Computed values

| crystal | space group | theory | remark | result |
|---|---|---|---|---|
| MnAlAsSe | R3m | r2SCAN meta-GGA | - | largest atomic moment 4.25 μB; magnetisation 0.00 T; lead of parallel spins over the best other order -130.8 meV per magnetic atom |
| Y₃Ga₄Ge₂ | C2/m, monoclinic | r2SCAN meta-GGA | metallic, and in good metals electrons carry most of the heat | bulk over shear modulus 1.41; longitudinal sound speed 4.97 km/s; transverse sound speed 3.00 km/s; mean sound speed 3.32 km/s; Debye temperature 359 K; minimum lattice thermal conductivity 0.81 W/(m K) |